Calculations on AlGa₂PAs₂ [P3m1, trigonal] with WC yield a cell volume V of 131.5 Å³ and a number of atoms in the cell of 6.

With MACE-MPA-0 (machine-learned potential), we obtain for Sn₃GeSi₈ [Cm, monoclinic] a cell volume V of 577.9 Å³ and a number of atoms in the cell of 24.

With DFT-r2SCAN, we obtain for BaPd2Si [Pnma] a cell volume V of 371.8 Å³ and a number of formula units Z of 4.

Calculations on B33 NiZr [Cmcm, orthorhombic] with MACE-MPA-0 (machine-learned potential) yield a cell volume V of 134.7 Å³ and a number of formula units Z of 4.

Calculations on Bi₄Ca₄Sr₃BaS₂ [Amm2, orthorhombic] with SevenNet-l3i5 (machine-learned potential) yield a cell volume V of 962.8 Å³, a number of atoms in the cell of 28 and a volume per atom of 34.38 Å³.

With PET-OMAD-S (machine-learned potential), we obtain for NaGaGeO4 [I-4] a cell volume V (Z = 2) of 200.9 Å³ and a volume per atom of 14.35 Å³.

With DFT-PBEsol, we obtain for VTaNbC3 [C2] a cell volume V of 123.9 Å³ and a number of formula units Z of 2.

Calculations on NiCoCeP₂ [P4/nmm, tetragonal] with SevenNet-l3i5 (machine-learned potential) yield a cell volume V of 145.8 Å³, a number of formula units Z of 2 and a volume per atom of 14.58 Å³.

With DFT-r2SCAN, we obtain for ilmenite sodium bismuthate [R-3, rhombohedral] a cell volume V (hexagonal axes, Z = 6) of 429.6 Å³ and a volume per atom of 14.32 Å³.

Calculations on barium orthosilicate [I4/mmm, tetragonal] with PBEsol+D3 yield a cell volume V of 190.0 Å³ and a number of formula units Z of 2.

Calculations on SnAl₅Mn₄ [P4/nmm, tetragonal] with DFT-r2SCAN yield a cell volume V (20 atoms) of 316.4 Å³.

Calculations on Ga₅PdSc [P4/mmm, tetragonal] with MS1 yield a cell volume V of 120.7 Å³, a number of atoms in the cell of 7 and a volume per atom of 17.24 Å³.

Calculations on Hg2PbGeP4 [I-4] with LAK yield a cell volume V (Z = 2) of 415.3 Å³.

Calculations on Mg₂STe [R3m, rhombohedral] with DFT-r2SCAN yield a cell volume V (hexagonal axes) of 333.1 Å³ and a number of atoms in the cell of 12.

With MACE-MPA-0 (machine-learned potential), we obtain for Co₃Ni₂Mn [C2/m, monoclinic] a cell volume V (12 atoms) of 134.4 Å³.

Calculations on AlGaInP₃ [C222₁, orthorhombic] with SevenNet-l3i5 (machine-learned potential) yield a cell volume V (Z = 4) of 543.9 Å³.